Within r2SCAN+rVV10, Na₂Mg₄GaAlTe₈ (P1, #1) is found to have a cell volume (16 atoms) of 539.7 Å³.

SrCd₄Mg (P4/mmm, #123) was studied in DFT-r2SCAN, where its conventional cell volume (Z = 1) equals 147.8 Å³.